* MnS2 (Pnma): PET-OMat-S (machine-learned potential) (remark: doubtful: it relaxed to a cell whose proportions differ from the given one's by over 8%) conventional cell volume 209.1 Å³, number of formula units Z 4
* Al2Ir (P4/mmm, no. 123): MACE-MPA-0 (machine-learned potential) conventional cell volume 51.04 Å³, number of formula units Z 1
* HfSn4Ta3S8 (P6_3/mmc, no. 194): r2SCAN+rVV10 conventional cell volume (Z = 2) 674.9 Å³, volume per atom 21.09 Å³
* FrRbK2OI2 (I4mm, no. 107): SCAN+rVV10 conventional cell volume (Z = 2) 537.5 Å³
* ZrTi3O8 (P3m1, no. 156): rigid-ion Morse (force field) conventional cell volume (12 atoms) 307.1 Å³
* HoNi4Tl (F-43m, no. 216): r²SCAN conventional cell volume (24 atoms) 342.2 Å³, volume per atom 14.26 Å³
* Sc3BiC (R-3m, no. 166): GGA-PBEsol conventional cell volume (hexagonal axes, Z = 3) 276.3 Å³
* BiScO4 (Cmmm): r²SCAN conventional cell volume (Z = 2) 154.7 Å³
* CuZn7O8 (Amm2): r²SCAN conventional cell volume (Z = 2) 374.4 Å³
* Tl4Ga4SSe7 (P3m1, no. 156): r2SCAN+D3(BJ) conventional cell volume 434.4 Å³, number of atoms in the cell 16, volume per atom 27.15 Å³
* CrNbMo2O10 (P2_1/m, no. 11): r2SCAN+U conventional cell volume (28 atoms) 355.0 Å³
* Ni2CuSb (Fm-3m): DFT-LDA conventional cell volume 200.4 Å³, number of formula units Z 4, volume per atom 12.52 Å³